Computed values

Within r2SCAN with HSE06's opening, amorphous SiO2/largely crystalline HfO2 with an oxide layer of 75% Sr and 25% Mo (remark: a learned potential made the glass) is found to have a calculated slab E_g of 3.585 eV.

Within r2SCAN with HSE06's opening, amorphous SiO2/largely crystalline HfO2 with an oxide layer of 75% Gd and 25% Ca (remark: a learned potential made the glass; 4f levels left out) is found to have a calculated slab E_g of 4.931 eV.